Computed values

| Crystal | Symmetry | System | Theory | Result |
|---|---|---|---|---|
| Bi3ScO6 | R-3 | electrons | r2SCAN + SOC | Seebeck coefficient at 900 K (doping 1e+18 per cm³) -728 μV/K; Seebeck coefficient at 900 K (doping 1e+19 per cm³) -530 μV/K; Seebeck coefficient at 900 K (doping 1e+20 per cm³) -333 μV/K; Seebeck coefficient at 900 K (doping 1e+21 per cm³) -143 μV/K |
| Ba2HgTe2F2 | P-4m2 | - | r2SCAN+rVV10 | energy above hull 0.0 meV/atom; cohesive energy 4.20 eV/atom; density 6.56 g/cm³; formation energy with spin-orbit coupling -2.492 eV/atom |